DFT results

Q: What does CHGNet 0.3.0 (machine-learned potential) give for orthorhombic magnesium germanide [Pnma] (biaxially strained by +0.8% in the (001) plane)?
A: The energy difference ΔE with respect to the unstrained lattice is 0.471 meV/atom and the average in-plane normal stress (+ tensile, − compressive) is 0.448 GPa.

Q: What does r2SCAN give for tetragonal HgCdOTe [P4̄] (+1.5% (001) biaxial strain, out-of-plane dimension fixed)?
A: The energy difference ΔE with respect to the unstrained lattice is 3.964 meV/atom and the average in-plane normal stress (+ tensile, − compressive) is 1.793 GPa.

Q: What does r2SCAN+D4 give for cubic Al₃BN₄ [P4̄3m] (+1% (110) biaxial strain, out-of-plane dimension fixed)?
A: The energy difference ΔE with respect to the unstrained lattice is 3.427 meV/atom and the average in-plane normal stress (+ tensile, − compressive) is 5.935 GPa.

Q: What does PBEsol give for cubic BiAgRb₂Br₆ [Fm3̄m] (+2% [111] uniaxial strain)?
A: The energy difference ΔE with respect to the unstrained lattice is 0.681 meV/atom and the uniaxial stress (+ tensile, − compressive) is 0.332 GPa.

Task: estimate the MACE-MPA-0 (machine-learned potential) result for Nb2MoRu4Ag [P4/mmm] (-2% biaxial strain in the (001) plane) (remark: doubtful: it relaxed to a cell whose proportions differ from the given one's by over 8%).
Answer: energy difference ΔE with respect to the unstrained lattice 6.175 meV/atom and average in-plane normal stress (+ tensile, − compressive) -3.182 GPa

Task: estimate the r2SCAN result for rhombohedral Sn₂Ge₂Si₃ [R3m] (biaxially strained by -0.8% in the (0001) plane).
Answer: energy difference ΔE with respect to the unstrained lattice 1.744 meV/atom and average in-plane normal stress (+ tensile, − compressive) -1.336 GPa

Q: What does PET-MAD-S 1.6 (machine-learned potential) give for Pd3Bi2Se2 [C2/m] (-0.75% uniaxial strain along [001])?
A: The energy difference ΔE with respect to the unstrained lattice is 0.115 meV/atom and the uniaxial stress (+ tensile, − compressive) is -0.236 GPa.

Q: What does TM give for tetragonal CuAcOTe [P4/nmm] (biaxially strained by +1% in the (001) plane)?
A: The energy difference ΔE with respect to the unstrained lattice is 1.356 meV/atom and the average in-plane normal stress (+ tensile, − compressive) is 1.071 GPa.

Q: What does rev-vdW-DF2 give for monoclinic titanium trisulfide [P2₁/m] (shear strain of +3% between the [010] and [001] directions)?
A: The energy difference ΔE with respect to the unstrained lattice is 1.119 meV/atom and the τ is 0.652 GPa.

Task: estimate the LDA result for orthorhombic Cs₂P₂SO₅ [Imm2] (biaxially strained by +2% in the (001) plane).
Answer: energy difference ΔE with respect to the unstrained lattice 2.282 meV/atom and average in-plane normal stress (+ tensile, − compressive) 0.843 GPa

Task: estimate the MACE-MPA-0 (machine-learned potential) result for rhombohedral Zn₄MgSe₂Te₃ [R3m] (-2% [112̄0] uniaxial strain).
Answer: energy difference ΔE with respect to the unstrained lattice 1.920 meV/atom and uniaxial stress (+ tensile, − compressive) -1.093 GPa

Task: estimate the PBEsol result for tetragonal AlGa₂ScN₄ [P4̄m2] (biaxially strained by -2% in the (110) plane).
Answer: energy difference ΔE with respect to the unstrained lattice 6.645 meV/atom and average in-plane normal stress (+ tensile, − compressive) -4.404 GPa

Q: What does spline MEAM (force field) give for monoclinic silicon [C2/m] (biaxially strained by +1.5% in the (001) plane)?
A: The energy difference ΔE with respect to the unstrained lattice is 4.106 meV/atom and the average in-plane normal stress (+ tensile, − compressive) is 2.193 GPa.

Task: estimate the LDA result for tetragonal SnTiO₄ [I4̄m2] (biaxially strained by +1.5% in the (001) plane).
Answer: energy difference ΔE with respect to the unstrained lattice 4.231 meV/atom and average in-plane normal stress (+ tensile, − compressive) 3.806 GPa

Task: estimate the Tersoff (force field) result for SiGe [P-3m1] (+0.75% biaxial strain in the (0001) plane).
Answer: energy difference ΔE with respect to the unstrained lattice 1.478 meV/atom and average in-plane normal stress (+ tensile, − compressive) 1.469 GPa

Task: estimate the MACE-MPA-0 (machine-learned potential) result for ScCdNi4 [F-43m] (+2% uniaxial strain along [001], other dimensions held).
Answer: energy difference ΔE with respect to the unstrained lattice 3.386 meV/atom and uniaxial stress (+ tensile, − compressive) 3.861 GPa

Task: estimate the PET-OMat-S (machine-learned potential) result for monoclinic Zr₂In₂Se₃S₃ [Pm] (+3% (001) biaxial strain, out-of-plane dimension fixed).
Answer: energy difference ΔE with respect to the unstrained lattice 7.322 meV/atom and average in-plane normal stress (+ tensile, − compressive) 1.374 GPa

Task: estimate the PET-OMAD-S (machine-learned potential) result for Ba5Ga5Sn [P-6m2] (+3.6% biaxial strain in the (0001) plane).
Answer: energy difference ΔE with respect to the unstrained lattice 11.47 meV/atom and average in-plane normal stress (+ tensile, − compressive) 1.511 GPa

Q: What does PBEsol give for NaAlAsH [P63mc] (+2% uniaxial strain along [11-20])?
A: The energy difference ΔE with respect to the unstrained lattice is 1.905 meV/atom and the uniaxial stress (+ tensile, − compressive) is 1.646 GPa.

Q: What does r2SCAN give for monoclinic SnHgLi₂SeTe₃ [Cm] (+1.6% [010] uniaxial strain)?
A: The energy difference ΔE with respect to the unstrained lattice is 1.007 meV/atom and the uniaxial stress (+ tensile, − compressive) is 0.646 GPa.

Q: What does PBEsol give for orthorhombic Si₇C [Pmm2] (-1.6% [100] uniaxial strain)?
A: The energy difference ΔE with respect to the unstrained lattice is 2.149 meV/atom and the uniaxial stress (+ tensile, − compressive) is -2.284 GPa.

Task: estimate the PBEsol result for tetragonal Li₄OBr₂ [I4/mmm] (+2.25% [110] uniaxial strain).
Answer: energy difference ΔE with respect to the unstrained lattice 1.501 meV/atom and uniaxial stress (+ tensile, − compressive) 1.439 GPa

Q: What does PBEsol give for tetragonal AlHg₂LiSe₄ [I4̄] (biaxially strained by +3% in the (110) plane)?
A: The energy difference ΔE with respect to the unstrained lattice is 10.90 meV/atom and the average in-plane normal stress (+ tensile, − compressive) is 2.243 GPa.

Task: estimate the r2SCAN+D3(BJ) result for zinc-blende gallium arsenide [F4̄3m] (shear strain of +2.25% between the [110] and [001] directions).
Answer: energy difference ΔE with respect to the unstrained lattice 2.131 meV/atom and τ 1.365 GPa

Q: What does PET-MAD-S 1.6 (machine-learned potential) give for TaPt2 [Cmcm] (+4.5% shear strain between [001] and [100])?
A: The energy difference ΔE with respect to the unstrained lattice is 10.84 meV/atom and the τ is 4.776 GPa.

Q: What does HSE06 give for hexagonal SnFe₃ [P6₃/mmc] (+1% (101̄0) biaxial strain, out-of-plane dimension fixed) (remark: doubtful)?
A: The energy difference ΔE with respect to the unstrained lattice is 2.454 meV/atom and the average in-plane normal stress (+ tensile, − compressive) is 2.621 GPa.

Q: What does BLYP give for rhombohedral Zn₂Mg₃Se₂Te₃ [R3m] (biaxially strained by +2% in the (101̄0) plane)?
A: The energy difference ΔE with respect to the unstrained lattice is 5.150 meV/atom and the average in-plane normal stress (+ tensile, − compressive) is 1.267 GPa.

Task: estimate the PET-OMat-S (machine-learned potential) result for tetragonal USbBi [P4/nmm] (+3.6% (001) biaxial strain, out-of-plane dimension fixed).
Answer: energy difference ΔE with respect to the unstrained lattice 36.07 meV/atom and average in-plane normal stress (+ tensile, − compressive) 5.145 GPa

Q: What does rev-vdW-DF2 give for Pb2Sn2SeTe3 [R3m] (+0.5% biaxial strain in the (0001) plane)?
A: The energy difference ΔE with respect to the unstrained lattice is 0.290 meV/atom and the average in-plane normal stress (+ tensile, − compressive) is 0.308 GPa.

Task: estimate the r2SCAN result for rhombohedral Be₅STe₄ [R3m] (+2% (101̄0) biaxial strain, out-of-plane dimension fixed).
Answer: energy difference ΔE with respect to the unstrained lattice 8.011 meV/atom and average in-plane normal stress (+ tensile, − compressive) 2.921 GPa

Q: What does PET-OMat-S (machine-learned potential) give for orthorhombic GaNi₂Cu₂Zr [Imm2] (biaxially strained by -0.5% in the (001) plane)?
A: The energy difference ΔE with respect to the unstrained lattice is 0.333 meV/atom and the average in-plane normal stress (+ tensile, − compressive) is -0.826 GPa.

Q: What does SevenNet-0 (machine-learned potential) give for trigonal Mg₇CdS₆Se₂ [P3m1] (biaxially strained by +3% in the (0001) plane)?
A: The energy difference ΔE with respect to the unstrained lattice is 12.38 meV/atom and the average in-plane normal stress (+ tensile, − compressive) is 2.614 GPa.